{"formula": "Ag5Sb", "sg": "#65", "xc": "r2SCAN", "interband imaginary permittivity ε″ at 0.5 eV": 68, "interband imaginary permittivity ε″ at 0.75 eV": 35, "interband imaginary permittivity ε″ at 1 eV": 28, "interband imaginary permittivity ε″ at 1.25 eV": 24, "interband imaginary permittivity ε″ at 1.5 eV": 18, "interband imaginary permittivity ε″ at 2 eV": 15}
{"formula": "Sn2HfBa3O9", "sg": "#164", "xc": "r2SCAN", "Ba RMS displacement per axis at 298 K [Å]": 0.075, "Hf RMS displacement per axis at 298 K [Å]": 0.052, "Sn RMS displacement per axis at 298 K [Å]": 0.050, "O RMS displacement per axis at 298 K [Å]": 0.087}